Formula & Space group & Functional & Colour CIELAB (L*) & Colour CIELAB (a*) & Colour CIELAB (b*) & Colour CIELAB (C*) \\
\hline
Y2PdGe3 & Fmmm & DFT (r2SCAN) & 76 & 0.00 & 2 & 2 \\
Ti2Rh5Sn & Pbam & DFT (r2SCAN) & 82 & 0.00 & -3 & 3 \\
La$_{2}$Ni$_{3}$Zn$_{5}$ & No. 115 & DFT (r2SCAN) & 83 & 1 & 6 & 6 \\
Hf$_{2}$ZrAl & No. 123 & DFT (r2SCAN) & 81 & -1 & 1 & 2 \\
GaZr6N4 & Cmcm & DFT (r2SCAN) & 77 & 4 & 1 & 4 \\
Hf$_{2}$ZrCo & No. 62 & DFT (r2SCAN) & 79 & 0.00 & 1 & 1 \\
HfCoPtZn & No. 216 & DFT (r2SCAN) & 75 & -1 & 3 & 4 \\
CaSn3 & P4mm & DFT (r2SCAN) & 92 & -1 & 3 & 3 \\
Pd$_{3}$Ag$_{4}$ & No. 12 & DFT (r2SCAN) & 82 & 0.00 & 5 & 5 \\
Cu6GaSn & Pmm2 & DFT (r2SCAN) & 71 & 23 & -11 & 26 \\
ScHfGa$_{3}$ & No. 63 & DFT (r2SCAN) & 76 & 1 & 0.00 & 1 \\
Y6GeSe5 & C2/m & DFT (r2SCAN) & 49 & -10 & -10 & 15 \\
NiAu$_{5}$Zn$_{4}$ & No. 123 & DFT (r2SCAN) & 88 & 0.00 & 13 & 13 \\
AgS$_{2}$ & No. 13 & DFT (r2SCAN) & 54 & 30 & 8 & 31 \\
NiCuZn$_{6}$ & No. 139 & DFT (r2SCAN) & 83 & -4 & -2 & 5 \\
Y$_{2}$PdPt$_{3}$In$_{2}$ & No. 156 & DFT (r2SCAN) & 75 & 2 & 5 & 5 \\
Ba$_{3}$Gd$_{2}$O$_{7}$ & No. 139 & DFT (r2SCAN) & 52 & 8 & 50 & 50 \\
Ti$_{4}$NbN$_{2}$ & No. 166 & DFT (r2SCAN) & 77 & 1 & 2 & 2 \\
TiSnSe$_{2}$ & No. 166 & DFT (r2SCAN) & 77 & -4 & 14 & 14 \\
Hf$_{3}$Ni$_{2}$Zn & No. 123 & DFT (r2SCAN) & 75 & 2 & 4 & 5 \\
NbCuAl & No. 38 & DFT (r2SCAN) & 80 & -1 & 6 & 6 \\
La$_{2}$YNi$_{2}$ & No. 127 & DFT (r2SCAN) & 83 & 1 & 2 & 2 \\
ScZrSn & No. 129 & DFT (r2SCAN) & 79 & -5 & 7 & 8 \\
Ag$_{2}$NiO$_{3}$ & No. 164 & r2SCAN+U & 77 & 9 & 71 & 71 \\
IrPt & No. 129 & DFT (r2SCAN) & 90 & 0.00 & 2 & 2 \\
Ca2Rh3IrP4 & P-4m2 & DFT (r2SCAN) & 75 & 1 & 8 & 8 \\
In$_{8}$Sn & No. 139 & DFT (r2SCAN) & 95 & 0.00 & -1 & 1 \\
Ba$_{4}$Bi$_{2}$N & No. 139 & r2SCAN+rVV10 & 64 & -4 & 0.00 & 4 \\
V3W3Sn2 & R32 & DFT (r2SCAN) & 81 & 1 & 1 & 1 \\
Ti$_{3}$Mo$_{2}$Ir & No. 65 & DFT (r2SCAN) & 81 & -1 & 5 & 5 \\
Ca$_{2}$Pd$_{2}$Ga$_{3}$ & No. 12 & DFT (r2SCAN) & 79 & 0.00 & 4 & 4 \\
CeTcAsN & No. 129 & DFT (r2SCAN) & 72 & -2 & 10 & 10 \\